{"compound": "cubic Co2PdSe4", "space_group": "Fd-3m", "method": "r2SCAN", "convex hull distance ΔE_hull [meV per atom]": 8, "cohesive energy (E_coh) [eV atom⁻¹]": 3.73, "density of states at the Fermi energy [per eV per atom]": 0.45, "unrenormalized Sommerfeld coefficient γ0 [mJ/(mol K²)]": 7.49, "crystal density [g/cm3]": 7.05}
{"compound": "CaMgPt2Ga4", "space_group": "Amm2", "method": "r2SCAN", "convex hull distance ΔE_hull [meV per atom]": 30, "cohesive energy (E_coh) [eV atom⁻¹]": 4.05, "density of states at the Fermi energy [per eV per atom]": 0.32, "unrenormalized Sommerfeld coefficient γ0 [mJ/(mol K²)]": 6.08, "crystal density [g/cm3]": 8.50, "formation energy per atom including spin-orbit coupling [eV atom⁻¹]": -0.720}
{"compound": "Zr5CN4", "space_group": "R-3m", "method": "r2SCAN", "convex hull distance ΔE_hull [meV per atom]": 16, "cohesive energy (E_coh) [eV atom⁻¹]": 7.29, "density of states at the Fermi energy [per eV per atom]": 0.29, "unrenormalized Sommerfeld coefficient γ0 [mJ/(mol K²)]": 6.9, "crystal density [g/cm3]": 7.09}
{"compound": "Ni2Co3O8", "space_group": "C2/m", "method": "r2SCAN", "convex hull distance ΔE_hull [meV per atom]": 27, "cohesive energy (E_coh) [eV atom⁻¹]": 4.71, "density of states at the Fermi energy [per eV per atom]": 0.19, "unrenormalized Sommerfeld coefficient γ0 [mJ/(mol K²)]": 5.9, "crystal density [g/cm3]": 5.85}
{"compound": "hexagonal ZrRhSi", "space_group": "P-62m", "method": "r2SCAN", "convex hull distance ΔE_hull [meV per atom]": 38, "cohesive energy (E_coh) [eV atom⁻¹]": 6.39, "density of states at the Fermi energy [per eV per atom]": 0.64, "unrenormalized Sommerfeld coefficient γ0 [mJ/(mol K²)]": 4.53, "crystal density [g/cm3]": 7.71}
{"compound": "ScZr3Al2", "space_group": "Pnma", "method": "r2SCAN", "convex hull distance ΔE_hull [meV per atom]": 85, "cohesive energy (E_coh) [eV atom⁻¹]": 5.03, "density of states at the Fermi energy [per eV per atom]": 0.71, "unrenormalized Sommerfeld coefficient γ0 [mJ/(mol K²)]": 10.02, "crystal density [g/cm3]": 4.94}
{"compound": "trigonal LaScPd2Ge2", "space_group": "P-3m1", "method": "r2SCAN", "convex hull distance ΔE_hull [meV per atom]": 0.0, "cohesive energy (E_coh) [eV atom⁻¹]": 5.00, "density of states at the Fermi energy [per eV per atom]": 0.35, "unrenormalized Sommerfeld coefficient γ0 [mJ/(mol K²)]": 4.98, "crystal density [g/cm3]": 7.52}
{"compound": "orthorhombic Rh3PdGa4", "space_group": "Pmmm", "method": "r2SCAN", "convex hull distance ΔE_hull [meV per atom]": 51, "cohesive energy (E_coh) [eV atom⁻¹]": 4.63, "density of states at the Fermi energy [per eV per atom]": 0.55, "unrenormalized Sommerfeld coefficient γ0 [mJ/(mol K²)]": 10.40, "crystal density [g/cm3]": 10.44}
{"compound": "rhombohedral Sr3CaIr8", "space_group": "R3m", "method": "r2SCAN", "convex hull distance ΔE_hull [meV per atom]": 50, "cohesive energy (E_coh) [eV atom⁻¹]": 5.74, "density of states at the Fermi energy [per eV per atom]": 0.64, "unrenormalized Sommerfeld coefficient γ0 [mJ/(mol K²)]": 18.2, "crystal density [g/cm3]": 13.6, "formation energy per atom including spin-orbit coupling [eV atom⁻¹]": -0.379}
{"compound": "orthorhombic Mg6IrBi2", "space_group": "Immm", "method": "r2SCAN+rVV10", "convex hull distance ΔE_hull [meV per atom]": 60, "cohesive energy (E_coh) [eV atom⁻¹]": 2.87, "density of states at the Fermi energy [per eV per atom]": 0.30, "unrenormalized Sommerfeld coefficient γ0 [mJ/(mol K²)]": 6.48, "crystal density [g/cm3]": 5.59, "formation energy per atom including spin-orbit coupling [eV atom⁻¹]": -0.237}
{"compound": "hexagonal CaPd3Si2", "space_group": "P6/mmm", "method": "r2SCAN", "convex hull distance ΔE_hull [meV per atom]": 63, "cohesive energy (E_coh) [eV atom⁻¹]": 4.70, "density of states at the Fermi energy [per eV per atom]": 0.45, "unrenormalized Sommerfeld coefficient γ0 [mJ/(mol K²)]": 6.36, "crystal density [g/cm3]": 6.75}
{"compound": "RbFeRuAs2", "space_group": "I-4m2", "method": "r2SCAN", "convex hull distance ΔE_hull [meV per atom]": 41, "cohesive energy (E_coh) [eV atom⁻¹]": 3.89, "density of states at the Fermi energy [per eV per atom]": 0.40, "unrenormalized Sommerfeld coefficient γ0 [mJ/(mol K²)]": 4.75, "crystal density [g/cm3]": 5.91}
{"compound": "rhombohedral Fe6CoPt", "space_group": "R-3m", "method": "r2SCAN", "convex hull distance ΔE_hull [meV per atom]": 17, "cohesive energy (E_coh) [eV atom⁻¹]": 4.96, "density of states at the Fermi energy [per eV per atom]": 0.39, "unrenormalized Sommerfeld coefficient γ0 [mJ/(mol K²)]": 7.44, "crystal density [g/cm3]": 10, "formation energy per atom including spin-orbit coupling [eV atom⁻¹]": -0.158}
{"compound": "cubic La3Pd3Bi4", "space_group": "I-43d", "method": "r2SCAN+rVV10", "convex hull distance ΔE_hull [meV per atom]": 16, "cohesive energy (E_coh) [eV atom⁻¹]": 4.59, "density of states at the Fermi energy [per eV per atom]": 0.70, "unrenormalized Sommerfeld coefficient γ0 [mJ/(mol K²)]": 16.5, "crystal density [g/cm3]": 9.94, "formation energy per atom including spin-orbit coupling [eV atom⁻¹]": -0.966}
{"compound": "TiNiZn5", "space_group": "P4/mmm", "method": "r2SCAN", "convex hull distance ΔE_hull [meV per atom]": 33, "cohesive energy (E_coh) [eV atom⁻¹]": 2.60, "density of states at the Fermi energy [per eV per atom]": 0.16, "unrenormalized Sommerfeld coefficient γ0 [mJ/(mol K²)]": 2.66, "crystal density [g/cm3]": 7.07}
{"compound": "tetragonal Pd3AgAu4", "space_group": "I4/mmm", "method": "r2SCAN", "convex hull distance ΔE_hull [meV per atom]": 4, "cohesive energy (E_coh) [eV atom⁻¹]": 3.73, "density of states at the Fermi energy [per eV per atom]": 0.34, "unrenormalized Sommerfeld coefficient γ0 [mJ/(mol K²)]": 6.32, "crystal density [g/cm3]": 15.35, "formation energy per atom including spin-orbit coupling [eV atom⁻¹]": -0.124}